Calculated properties

[r²SCAN] CaCoCuGe2 [I-4m2]: energy above hull = 24 meV/atom, cohesive energy = 4.07 eV/atom, states at Fermi level = 0.46 per eV per atom, unenhanced Sommerfeld coefficient = 5.40 mJ/(mol K²), density = 6.06 g/cm³
[r²SCAN] Ca2YSc intermetallic [P4mm]: energy above hull = 104 meV/atom, cohesive energy = 2.97 eV/atom, states at Fermi level = 0.95 per eV per atom, unenhanced Sommerfeld coefficient = 8.96 mJ/(mol K²), density = 2.51 g/cm³
[r²SCAN] strontium calcium palladium arsenide (SrCaPd5As2) [P4/mmm]: energy above hull = 44 meV/atom, cohesive energy = 4.11 eV/atom, states at Fermi level = 0.38 per eV per atom, unenhanced Sommerfeld coefficient = 8.10 mJ/(mol K²), density = 7.92 g/cm³
[r²SCAN] Ga2NOSc6 [Fm-3m]: energy above hull = 0.0 meV/atom, cohesive energy = 5.22 eV/atom, states at Fermi level = 0.53 per eV per atom, unenhanced Sommerfeld coefficient = 12.5 mJ/(mol K²), density = 4.42 g/cm³